Calculated properties

DFT (PBE) gives Al2Cu3Ag3 (space group #6) a volume of the conventional unit cell (Z = 1) of 119.1 Å³.
EAM (force field) predicts that CuCo3MoTa (space group #160) has a volume of the conventional unit cell (hexagonal axes) of 235.1 Å³ and a number of atoms in the cell of 18.